Calculated properties

Within r²SCAN, SrAg10Al2 in Fmmm is found to have a magnetic moment of 0.00 μB/atom.
Within r²SCAN, Ba2TmCu3O6 in P4/mmm is found to have a mean phonon frequency of 263 cm-1, a Debye temperature of the mean phonon frequency of 505 K, a widest phonon gap of 0 cm-1, a zero point energy of 49.0 meV/atom and an isochoric specific heat at 298 K of 0.348 J/(g K).
Within r2SCAN+rVV10, Cs2BaU2Se7 in I4/mmm is found to have a volume of 35.1 Å³/atom.
YNiNpO6 in P-31c was studied in HSE06, where its sizes of the largest moments within atomic spheres (Ni) equals 1.69 μB.
Positive charge carriers (holes) in Bi2(CO3)3 (bismuth(III) carbonate) in I213 was studied in HSE06+SOC, where its Seebeck coefficient at 600 K (doping 1e+18 per cm³) equals 708 μV/K, its Seebeck coefficient at 600 K (doping 1e+19 per cm³) equals 510 μV/K, its Seebeck coefficient at 600 K (doping 1e+20 per cm³) equals 316 μV/K and its Seebeck coefficient at 600 K (doping 1e+21 per cm³) equals 140 μV/K.
Pm-3m MgPd(110) on Pnma LaGaO3(001) was studied in r2SCAN+rVV10, where its shortest distance across equals 1.92 Å and its interface dipole equals -0.10 eV.
Fe2CuPt in P4/mmm was studied in RPA@PBEsol (remark: doubtful: it includes the strain energy of another functional's geometry), where its energy of mixing from Fe3Pt and Cu3Pt in the Pm-3m structure equals -14.84 meV/atom.
Within r2SCAN+SOC, electrons in the conduction band of Zr3O3N2 in Cm is found to have a highest power factor over relaxation time (300 K) of 9.7 ×10¹⁰ W/(m K² s), a highest power factor over relaxation time (600 K) of 29 ×10¹⁰ W/(m K² s) and a highest power factor over relaxation time (900 K) of 45 ×10¹⁰ W/(m K² s).